DFT results

r2SCAN+rVV10 predicts that BaAuP (space group P6₃/mmc) has a second-order elastic constant C11 of 136 GPa, a second-order elastic constant C12 of 41.6 GPa, a second-order elastic constant C13 of 41.5 GPa, a second-order elastic constant C33 of 94.9 GPa and a second-order elastic constant C44 of 35.7 GPa.
r2SCAN shifted to the HSE06 gap predicts that La(CN₂)Br (space group P2₁/m) has a RI (long-wavelength limit) of 2.14, an ion-clamped dielectric constant of 4.58, an optical constant n at 589 nm of 2.20, a long-wavelength birefringence of 0.432, a birefringence Δn at 589 nm of 0.483 and a νd of 25.
r2SCAN with HSE06 band edges gives Ba_Cs in CsSbF₆ (space group R-3) a no. of unpaired e⁻ (charge +1) of 0.00, a no. of unpaired e⁻ (charge 0) of 1 and a no. of unpaired e⁻ (charge -1) of 0.00.
r2SCAN with HSE06 band edges gives V_O in Ca₉CdO₁₀ (space group C2/m) (site 8j at 0.25 0.1 0.25, in the growth that favours it most) (remark: further charges may be stable) a defect formation enthalpy with the Fermi energy at midgap of 2.80 eV.
HSE06 with spin–orbit coupling predicts that hole carriers in SrB₄O₇ (space group Pmn2₁) has a (S²σ/τ)_max at T = 300 K of 15 ×10¹⁰ W/(m K² s), a (S²σ/τ)_max at T = 600 K of 22 ×10¹⁰ W/(m K² s) and a (S²σ/τ)_max at T = 900 K of 24 ×10¹⁰ W/(m K² s).
r2SCAN gives Cu₂ZnSiTe₂Se₂ (space group Fmm2) a phonon free energy Fph(50 K) of 28 meV atom⁻¹, a phonon free energy Fph(100 K) of 23 meV atom⁻¹, a phonon free energy Fph(200 K) of 1 meV atom⁻¹, a phonon free energy Fph(298 K) of -33 meV atom⁻¹, a phonon free energy Fph(600 K) of -178 meV atom⁻¹ and a phonon free energy Fph(1000 K) of -429 meV atom⁻¹.
r2SCAN+rVV10 gives Co₂Se₂BrCl (space group Pmm2) a μ_0M_s of 0.006 T and a P(EF) of 49 %.
r2SCAN predicts that the (100) surface of TbIrGe2 (space group Immm) (ending in TbIrGe2 over TbIrGe2) has a vertical relaxation of surface germanium (negative towards the centre of the slab) of 0.21 angstrom and a vertical relaxation of surface iridium (negative towards the centre of the slab) of -0.12 angstrom.
HSE06 predicts that a nearest-neighbor La_Hf–W_Hf pair in ordered Hf₀.₅Zr₀.₅O₂ (space group Pc) (an ordered alloy) (remark: some electrons of La_Hf–W_Hf(-4) may be the host's own) has a metastable (4-/3-) level relative to the valence band maximum of 5.00 eV and a metastable (4-/3-) level's depth below the conduction band minimum of 0.58 eV.
r2SCAN gives Ni₂AuAl (space group P4/mmm) an Al quadrupolar coupling constant CQ (absolute value) of 0.820 MHz and a highest Al NQR frequency of 0.246 MHz.
PBEsol predicts that ordered MnS₀.₂₅Se₀.₇₅ (space group Cm) (remark: not the ground state) has a volume of 23.5 Å³/atom.
r2SCAN predicts that the (0001) surface of Mg3Ga3N5 (space group R-3m) has a surface energy of 0.81 J m⁻².